First-principles data

Crystal; Symmetry; Functional; Result
tungsten diphosphide; C2/m, #12; DFT-r2SCAN; "average Bader charge of W 1.04 e; average Bader charge of P -0.52 e"
C12H11Fe2NO8S2; P-1, #2; r²SCAN+rVV10; "average Bader charge of N -1.23 e; average Bader charge of H 0.07 e; average Bader charge of Fe 0.80 e; average Bader charge of C 0.76 e; average Bader charge of O -1.20 e; average Bader charge of S -0.33 e"
ordered Hg0.5Cd0.5Se; Cm, #8; r²SCAN+rVV10; "average Bader charge of Hg 0.44 e; average Bader charge of Cd 0.81 e; average Bader charge of Se -0.62 e"
NiZr2Y; P4mm, #99; DFT-r2SCAN; "average Bader charge of Y 1.20 e; average Bader charge of Zr 0.21 e; average Bader charge of Ni -1.61 e"